DFT results

## MgPd2PtB in P4/mmm
r2SCAN results
elastic tensor component C11: 267 GPa
elastic tensor component C12: 104 GPa
elastic tensor component C13: 102 GPa
elastic tensor component C33: 343 GPa
elastic tensor component C44: 5.6 GPa
elastic tensor component C66: 17.4 GPa

## orthorhombic perovskite SrMoO₃ in Imma, (121) surface
r2SCAN results
γ_surf: 1.44 J/m^2

## Ge2TeSe in Pm, N on Te's site
r2SCAN+rVV10 with HSE06 band edges results
(0/−1) CTL above the VBM: 0.00 eV
(0/−1) CTL below the CBM: 0.20 eV

## InAlAs (12.5% In)/GaAs heterojunction, pseudomorphic on GaAs(001)
HSE06 + spin-orbit coupling results
electron barrier from In₀.₁₂₅Al₀.₈₇₅As into GaAs: -0.135 eV
hole barrier from In₀.₁₂₅Al₀.₈₇₅As into GaAs: -0.430 eV
theoretical bandgap of In₀.₁₂₅Al₀.₈₇₅As: 1.87 eV
theoretical bandgap of GaAs: 1.30 eV

## SrZnNi(PO₄)₂ in P-1
r2SCAN+U results
shear modulus G: 46.9 GPa
Young modulus: 120 GPa
Poisson ratio: 0.28
crystal density: 4.35 g/cm3
hydrostatic bulk modulus: 87.9 GPa
universal anisotropic index: 0.52

## intermetallic Ba₄Ir₂CuZn in P-6m2
r2SCAN+rVV10 results
V/N: 35.2 Å3/atom

## intermetallic Ni₄RuPt₃ in C2/m
r2SCAN results
average Bader volume of Ni: 10.1 Å³
average Bader volume of Ru: 14.0 Å³
average Bader volume of Pt: 16.5 Å³

## copper germanide Cu₅Ge in C2/m
r2SCAN results
Cu 3d partial density of states at the Fermi level per eV per Cu atom: 0.10
Ge 4s partial density of states at the Fermi level per eV per Ge atom: 0.069
Ge 4p partial density of states at the Fermi level per eV per Ge atom: 0.47

## a-Si₀.₆₈Ca₀.₂₆Mg₀.₀₆O₁.₆₈
r2SCAN+rVV10 results
remark: a learned potential made the glass
clamped-ion relative permittivity: 2.43
εs: 6.69

## InSiSe₃ in P-31m, As-for-Se substitution
r2SCAN+rVV10 with HSE06 band edges results
(+3/+1) CTL above the VBM: 0.59 eV
(+3/+1) CTL below the CBM: 1.04 eV
(0/−1) CTL above the VBM: 0.81 eV
(0/−1) CTL below the CBM: 0.83 eV

## a-Zr–O (33.3 at.% Zr and 66.7 at.% O), interstitial Ti
HSE06 results
remark: this method missed its lab check; a learned potential made the glass; only 2 of 6 sites gave a value
SD of vertical charge transition level from E_VBM across defect sites (q: 0 → +1): 0.16 eV

## chromium titanium oxide CrTi₂O₆ in C2/m
r2SCAN+U results
net magnetization: 0.22 μB per atom

## intermetallic FeRh₆Cu in P4/mmm
r2SCAN results
net magnetization: 0.69 μB per atom

## intermetallic LiScTl₂ in P4/mmm
r2SCAN results
Li-site Vzz: 0.07 ×10²¹ V/m²
lithium electric field gradient (EFG) asymmetry parameter: 0.00
Li quadrupolar coupling magnitude: 0.064 MHz
highest zero-field quadrupole resonance frequency of the Li nuclei: 0.032 MHz
Sc-site Vzz: -1.65 ×10²¹ V/m²
scandium electric field gradient (EFG) asymmetry parameter: 0.00

## intermetallic CoIr₄ in I4/m, (100) surface, outermost layer half a layer of Co, subsurface Ir
r2SCAN results
Δz of surface Co (positive away from the slab center): -0.17 angstrom

## rubidium cerium silver selenide RbCe₂AgSe₄ in Cmcm
r2SCAN+rVV10 results
net magnetization: 0.00 μB per atom